{"compound": "Ru4Al3Si", "space_group": "No. 47", "method": "PBEsol", "minimum optical phonon frequency ω_min at the Γ point (imaginary modes negative) [cm⁻¹]": 113.5, "EPC constant λ": 0.314, "average distance an electron travels between collisions at 300 K [nm]": 9.942}
{"compound": "DyCd3", "space_group": "No. 63", "system": "(010) surface plane, terminated by 2 Cd, with Dy beneath", "method": "r²SCAN", "displacement of surface cadmium atoms away from the middle of the slab [angstrom]": -0.09}
{"compound": "half-Heusler TiRhBi", "method": "r²SCAN", "effective mass of electrons [mₑ]": 0.92}
{"compound": "InCmBr6", "space_group": "C2", "method": "r²SCAN+rVV10 shifted to the HSE06 gap", "lowest photon energy with direct absorption coefficient α_dir ≥ 1 μm⁻¹ [eV]": 3.73, "calculated blueshift of the absorption onset from the bandgap [eV]": 0.17, "lowest photon energy with direct absorption coefficient α_dir ≥ 10 μm⁻¹ [eV]": 4.14, "α at 589 nm (direct transitions only) [per μm]": 0.00, "ideal solar cell efficiency η (thickness L = 0.5 μm, direct absorption) [%]": 0.6}
{"compound": "MgCrF5", "space_group": "No. 14", "method": "r²SCAN+U", "distance between the nearest chromium and fluorine atoms [angstrom]": 1.86, "distance between the nearest magnesium and fluorine atoms [angstrom]": 1.92}
{"compound": "Tl2HfSe3", "space_group": "No. 11", "method": "r²SCAN+rVV10", "E above hull [meV/atom]": 0.0, "cohesive energy [eV per atom]": 4.28, "ρ_calc [g/cm^3]": 8.22, "E_form (SOC) [eV per atom]": -0.981}
{"compound": "Sr2PdCu6Si", "space_group": "R-3m", "method": "r²SCAN", "number of 4d electrons per palladium atom in filled states": 9.6, "DOS-weighted average of E − EF over occupied Pd 4d states [eV]": -2.98, "number of 3d electrons per copper atom in filled states": 9.8, "DOS-weighted average of E − EF over occupied Cu 3d states [eV]": -3.24, "number of 3p electrons per silicon atom in filled states": 3.8, "DOS-weighted average of E − EF over occupied Si 3p states [eV]": -3.63}
{"compound": "Cd2ZnTe3", "space_group": "No. 9", "system": "Na-for-Cd substitution", "method": "the study of a defect (r²SCAN+rVV10, against HSE06's band edges)", "defect formation enthalpy at mid-gap EF under the growth conditions most favourable to the defect [eV]": 0.48}
{"compound": "Mg2InNpO6", "space_group": "No. 146", "method": "r²SCAN", "E above hull [meV/atom]": 67, "cohesive energy [eV per atom]": 5.47, "ρ_calc [g/cm^3]": 6.81, "E_form (SOC) [eV per atom]": -2.745}
{"compound": "La4AsPS2", "space_group": "No. 10", "method": "r²SCAN+rVV10", "compression modulus [GPa]": 80}
{"compound": "ordered Sr0.5Ca0.5GaAl", "space_group": "No. 164", "method": "r²SCAN", "C_abs/V of a small sphere in water (400–700 nm) [μm²/μm³]": 17, "C_abs/V of a small sphere in water (700–1350 nm) [μm²/μm³]": 5.7}
{"compound": "MgSe2", "space_group": "R-3m", "method": "r²SCAN", "calculated VBM–CBM gap [eV]": 0.26}
{"compound": "InNbO4", "space_group": "Pnc2", "system": "electrons", "method": "HSE06 with spin–orbit coupling", "maximum power factor divided by relaxation time at 300 K [×10¹⁰ W/(m K² s)]": 22, "maximum power factor divided by relaxation time at 600 K [×10¹⁰ W/(m K² s)]": 30, "maximum power factor divided by relaxation time at 900 K [×10¹⁰ W/(m K² s)]": 30}
{"compound": "R-3m BaTiF6(11-20) on C2/c SrSiO3(10-1)", "method": "r²SCAN+rVV10", "work of separation [J m⁻²]": 0.547, "shortest interfacial contact distance [angstrom]": 2.51, "potential step due to the interface dipole [eV]": 0.0126}
{"compound": "Ba2SrMoO6", "space_group": "C2/m", "system": "electrons", "method": "r²SCAN with spin–orbit coupling", "absolute Seebeck coefficient S(T = 600 K) at doping level N = 1e+18 cm⁻³ [μV/K]": -679, "absolute Seebeck coefficient S(T = 600 K) at doping level N = 1e+19 cm⁻³ [μV/K]": -481, "absolute Seebeck coefficient S(T = 600 K) at doping level N = 1e+20 cm⁻³ [μV/K]": -289, "absolute Seebeck coefficient S(T = 600 K) at doping level N = 1e+21 cm⁻³ [μV/K]": -120}
{"compound": "MnSb2Te4", "space_group": "C2/m", "method": "r²SCAN+rVV10", "conduction-band effective mass along b [mₑ]": 0.34, "electron effective mass at 9° from [10−1] [mₑ]": 0.52, "electron effective mass at 18° from [101] [mₑ]": 0.85}